DFT results

crystal optics for second-harmonic generation (r2SCAN's bands, shifted to HSE06's gap) run on tetragonal LiBF4 (lithium tetrafluoroborate) (I-4, #82), wavelength: 532 finished: birefringence at 532 nm = 0.002
crystal optics for second-harmonic generation (r2SCAN's bands, shifted to HSE06's gap) run on trigonal B2F7Li (P3, #143), wavelength: 532 finished: birefringence at 532 nm = 0.024, shortest PM wavelength λ_PM = 184 nm